{"compound": "hexagonal HfS2", "space_group": "P63/mmc", "system": "start: HSE06", "method": "G0W0 from HSE06", "min. Eg^dir (G0W0, HSE06 start) [eV]": 2.21, "Eg^dir − Eg (HSE06+G0W0) [eV]": 0.88}